DFT results

compound & symmetry & case & theory & maximum first-shell bond length around niobium [Å] & out-of-plane strain ε⊥ for the (001) orientation [%] \\
\hline
ordered Nb₀.₅Ta₁.₅C & C2/m & (001) in-plane biaxial strain of +1.5% & r2SCAN meta-GGA & 2.214 & -1.052 \\